First-principles data

1. Ru3Nb2Ti (space group P-3m1): PBEsol unit cell volume (6 atoms) 90.30 Å³, volume per atom 15.05 Å³
2. TaHf2C2N (space group P3m1): r2SCAN unit cell volume 70.69 Å³, number of atoms in the cell 6
3. CdPdY2 (space group P4/mmm): BEEF-vdW unit cell volume (Z = 1) 97.16 Å³
4. Al2Cu (space group Cmmm): LDA unit cell volume (Z = 4) 167.0 Å³
5. Ni2Y7TeSe (space group Imm2): PBEsol unit cell volume 538.6 Å³, number of atoms in the cell 22
6. SnTa2 (space group I4/mmm): r²SCAN+rVV10 unit cell volume (6 atoms) 113.4 Å³
7. Cu3Co (space group Fm-3m): EAM (force field) unit cell volume 195.3 Å³, number of formula units Z 4, volume per atom 12.21 Å³
8. SnGe (space group R-3m): PBE unit cell volume (hexagonal axes) 364.5 Å³, number of formula units Z 6
9. NiPd2CoGe8 (space group C2): r2SCAN unit cell volume (Z = 2) 382.2 Å³
10. CdPbTe2 (space group I-42d): r2SCAN unit cell volume 660.8 Å³, number of atoms in the cell 16
11. NbSe2F (space group P4/mmm): PBEsol unit cell volume 99.74 Å³, number of atoms in the cell 4
12. Ni7Ag (space group R-3m): r2SCAN unit cell volume (hexagonal axes, 24 atoms) 275.3 Å³
13. FeAsO3 (space group Pnma): HSE06 unit cell volume (20 atoms) 216.4 Å³
14. Hf4TiSnS12 (space group P-1): MACE-MPA-0+D3(BJ) (machine-learned potential) unit cell volume (Z = 1) 383.8 Å³
15. CeSc2S4 (space group Cmcm): r2SCAN unit cell volume (28 atoms) 589.7 Å³
16. HfCd2O4 (space group Pbam): SevenNet-l3i5 (machine-learned potential) unit cell volume 187.3 Å³, number of atoms in the cell 14, volume per atom 13.38 Å³
17. Ni2MnV (space group I4/mmm): r²SCAN+rVV10 (remark: doubtful) unit cell volume 92.18 Å³, number of atoms in the cell 8
18. Mg4ZnSSe4 (space group P1): HSE06 unit cell volume (10 atoms) 248.5 Å³
19. Al3Ga2P2As3 (space group Imm2): PET-OMat-S+D3(BJ) (machine-learned potential) unit cell volume 434.8 Å³, number of formula units Z 2
20. ZnO: HSE06 unit cell volume (4 atoms) 47.77 Å³
21. rock-salt PbSe (space group Fm-3m): PBEsol unit cell volume 227.8 Å³, number of formula units Z 4
22. TaAu (space group P4/nmm): optB88-vdW unit cell volume (4 atoms) 71.72 Å³
23. MnZnCsCl5 (space group C2/c): r²SCAN+U+rVV10 unit cell volume (Z = 4) 890.2 Å³
24. LaScNi2Sn2 (space group P-3m1): PBEsol unit cell volume 121.8 Å³, number of atoms in the cell 6, volume per atom 20.30 Å³